Crystal	Space group	Case	Theory	Remark	Result
TiRuAl2	F-43m	+1.5% biaxial strain in the (111) plane	MVS	-	hole mass (harmonic mean over directions) 0.612 m_e
Ti2Pd2GaSb	#40	under 2.5 GPa	DFT (PBEsol)	-	hole mass (harmonic mean over directions) 1.028 m_e
MgMnMo2O8	#3	(1,1) superlattice	SCAN+rVV10	-	hole mass (harmonic mean over directions) 1.336 m_e; largest spin moment on one atom 4.350 μB
LiCuZnHfS4	P222	-	r2SCAN meta-GGA	-	hole mass (harmonic mean over directions) 1.451 m_e
SnSi2O6	C222	-	mBJ	doubtful	hole mass (harmonic mean over directions) 2.551 m_e
Li2AcAlTeSe2S	#1	-	DFT (PBEsol)	-	hole mass (harmonic mean over directions) 0.588 m_e; shear modulus (Hill average) 22.93 GPa; Young's modulus (Hill average) 58.84 GPa; highest zone-centre vibration of the computed cell 423.4 cm⁻¹; energy of mixing from Li2AcAlSe3S and Li2AcAlTe3S in the Cm structure 6.469 meV/atom; Poisson's ratio (Hill average) 0.283
ordered Mg0.4Hg0.2Zn0.4Te	#119	-	r2SCAN-L	-	hole mass (harmonic mean over directions) 0.330 m_e
Ag2CdGeS3Se	#8	-	PBEsol+D3(BJ)	doubtful	hole mass (harmonic mean over directions) 0.187 m_e
B4NP2As	#25	-	r2SCAN meta-GGA	-	hole mass (harmonic mean over directions) 0.287 m_e
BaMgAu2V2O8	#147	-	DFT (PBEsol)	doubtful	hole mass (harmonic mean over directions) 1.376 m_e
KBaAs	#216	keeping the KBaSb lattice	HSE06 hybrid DFT	doubtful	hole mass (harmonic mean over directions) 1.350 m_e
SnInPSe	#156	-	r2SCAN+D3(BJ)	-	hole mass (harmonic mean over directions) 0.157 m_e
Nb2CoIrSi2	#115	(1,1) superlattice	MS-B86bl	-	hole mass (harmonic mean over directions) 0.313 m_e
ordered AuAlS0.5Te0.5Se	#5	-	vdW-DF-cx	doubtful	hole mass (harmonic mean over directions) 0.636 m_e
MgHg2ZnTe4	Pmm2	-	r2SCAN+D3(BJ)	-	hole mass (harmonic mean over directions) 0.166 m_e
Ba2HfPdO6	Fm-3m	-	DFT-LDA	doubtful	hole mass (harmonic mean over directions) 2.369 m_e
Be2BO3H	#167	-	r2SCAN+rVV10	-	hole mass (harmonic mean over directions) 1.450 m_e
At2Br	#5	-	rVV10	doubtful	hole mass (harmonic mean over directions) 1.309 m_e
Hg2Mg2Se3Te	P-4m2	-	r2SCAN meta-GGA	-	hole mass (harmonic mean over directions) 0.236 m_e
C10H12N2O4	#2	-	r2SCAN+D4	-	hole mass (harmonic mean over directions) 2.053 m_e
CsPH2	Imm2	-	DFT (PBEsol)	-	hole mass (harmonic mean over directions) 0.623 m_e
Ra2TlTaO6	Fm-3m	-	DFT (PBEsol)	doubtful	hole mass (harmonic mean over directions) 0.741 m_e
CdGeCl6	#148	-	r2SCAN meta-GGA	doubtful	hole mass (harmonic mean over directions) 1.933 m_e
KRhSe2	#166	+2% axial strain along [0001] at fixed cross-section	DFT (PBEsol)	-	hole mass (harmonic mean over directions) 1.172 m_e; energy relative to the unstrained cell 1.647 meV/atom; uniaxial stress, positive in tension 1.293 GPa
Ba2HgO3	#166	-	DFT (PBEsol)	-	hole mass (harmonic mean over directions) 1.576 m_e; shear modulus (Hill average) 12.05 GPa; Young's modulus (Hill average) 33.95 GPa; elastic constant C11 78.80 GPa; elastic constant C12 44.19 GPa
ordered NaIn0.5Al0.5SeS	#5	-	DFT (PBEsol)	-	hole mass (harmonic mean over directions) 0.623 m_e; shear modulus (Hill average) 9.25 GPa; Young's modulus (Hill average) 24.95 GPa; highest zone-centre vibration of the computed cell 443.0 cm⁻¹; energy of mixing from Na2InAlSe4 and Na2InAlS4 in the I-4 structure 2.070 meV/atom; Poisson's ratio (Hill average) 0.348
C32H30O8S2	#2	under 0.5 GPa	DFT-LDA	-	hole mass (harmonic mean over directions) 4.966 m_e
ScCa2BiO6	#146	-	r2SCAN meta-GGA	doubtful	hole mass (harmonic mean over directions) 3.058 m_e
C18H16N2O4	#2	-	r2SCAN meta-GGA	doubtful	hole mass (harmonic mean over directions) 4.706 m_e
ordered Mg0.5Cd0.5Se	#115	-	r2SCAN meta-GGA	-	hole mass (harmonic mean over directions) 0.420 m_e; energy of mixing from CdSe and MgSe in the F-43m structure 1.733 meV/atom
LiHTe	#26	under biaxial strain of +0.75% in the (100) plane	LAK	-	hole mass (harmonic mean over directions) 0.630 m_e
MgCu2TiSe4	#82	keeping the MgCu2TiS4 lattice	DFT (PBEsol)	doubtful	hole mass (harmonic mean over directions) 1.279 m_e